First-principles data

formula & symmetry & functional & remark & result \\
\hline
non-crystalline Ta$_{0.76}$Mo$_{0.19}$Ni$_{0.05}$ & - & r2SCAN & a learned potential made the glass; some cells are partly ordered & density of states at the Fermi level 0.83 per eV per atom; γ$_{band}$ 2.3 ×10⁻⁴ k_B/K per atom \\
hexagonal NaCeSn & P6$_{3}$/mmc & r2SCAN & - & energy above the convex hull 0.0 meV atom⁻¹; atomization energy per atom 3.35 eV atom⁻¹; density of states at the Fermi level 0.13 per eV per atom; Sommerfeld constant without mass enhancement 0.93 mJ/(mol K²); theoretical density 5.26 g cm⁻³; formation energy per atom including spin-orbit coupling -0.583 eV atom⁻¹ \\
monoclinic LaCe$_{5}$N$_{6}$ & C2/m & r2SCAN & - & energy above the convex hull 4 meV atom⁻¹; atomization energy per atom 6.05 eV atom⁻¹; density of states at the Fermi level 0.88 per eV per atom; Sommerfeld constant without mass enhancement 24.8 mJ/(mol K²); theoretical density 7.65 g cm⁻³ \\
PdPtS2 & Pmmm & r2SCAN & - & entropy of lattice vibrations at 50 K 12.4 J/(mol K); entropy of lattice vibrations at 100 K 36.0 J/(mol K); entropy of lattice vibrations at 200 K 78.4 J/(mol K); entropy of lattice vibrations at 298 K 111.2 J/(mol K); entropy of lattice vibrations at 600 K 175.6 J/(mol K); entropy of lattice vibrations at 1000 K 225.6 J/(mol K) \\